Computed values

Within r²SCAN, BiAlB2O6 in C2, no. 5 is found to have a unit-cell volume (Z = 2) of 269.6 Å³ and a volume per atom of 13.48 Å³.

Within SevenNet-l3i5 (machine-learned potential), HfTi3TaN5 in R3m is found to have a cell volume V (hexagonal axes) of 308.5 Å³ and a number of formula units Z of 3.

Within GGA-PBE, Pd is found to have a conventional cell volume (4 atoms) of 61.17 Å³.

Within r2SCAN+D3(BJ), NaLiIn2Te4 in I-4 is found to have a unit-cell volume of 563.7 Å³ and a number of formula units Z of 2.

BeSiN2 in Pmc21, no. 26 was studied in r²SCAN, where its unit cell volume (8 atoms) equals 66.48 Å³ and its volume per atom equals 8.310 Å³.

Within PBE+D3, Sb4SSe2Te3 in Cm, no. 8 is found to have a cell volume (20 atoms) of 596.3 Å³.

Within HSEsol, Na2CsSb in R-3m, no. 166 is found to have a unit-cell volume (hexagonal axes, Z = 3) of 447.4 Å³.

Sc2Sr3Si3O12 in Ia-3d, no. 230 was studied in r²SCAN, where its unit cell volume equals 1976 Å³ and its number of formula units Z equals 8.

Within SevenNet-0 (machine-learned potential), GaAl5Mn2 in Cmmm, no. 65 is found to have a unit cell volume of 221.8 Å³ and a number of formula units Z of 2.

Within r²SCAN, ZrCuAg2F8 in P-1, no. 2 is found to have a unit cell volume of 169.3 Å³ and a number of atoms in the cell of 12.

Within rVV10, Bi2As2STe5 in R3m, no. 160 is found to have a volume of the conventional unit cell (hexagonal axes) of 930.5 Å³ and a number of formula units Z of 3.

Nb2FeS6 in Cm, no. 8 was studied in r2SCAN+D3(BJ), where its cell volume V (18 atoms) equals 327.2 Å³ and its volume per atom equals 18.18 Å³.